DFT-PBE gives La2ScLuO6 [Pm] a volume of the conventional unit cell (10 atoms) of 147.6 Å³.
r2SCAN+rVV10 predicts that AlAsS3 [C2/m] has a unit cell volume of 462.6 Å³ and a number of atoms in the cell of 20.
r2SCAN+U gives NaCoTaO4 [P2_1/c] a cell volume of 627.2 Å³, a number of atoms in the cell of 56 and a volume per atom of 11.20 Å³.
rVV10 gives SnSHCl [R3m] a unit cell volume (hexagonal axes, Z = 3) of 218.3 Å³.
rVV10 predicts that Ge2H6O2S [Cmcm] has a unit cell volume of 601.2 Å³ and a number of atoms in the cell of 44.
DFT-r2SCAN gives Zr2FeSi2 [C2/m] a cell volume of 319.8 Å³, a number of atoms in the cell of 20 and a volume per atom of 15.99 Å³.
DFT-PBEsol predicts that CuAg [P21/m] has a unit cell volume of 56.26 Å³ and a number of atoms in the cell of 4.
GFN1-xTB (tight binding) predicts that B6N5As [Amm2] (remark: doubtful: it relaxed to a cell whose proportions differ from the given one's by over 8%) has a conventional cell volume (24 atoms) of 229.6 Å³.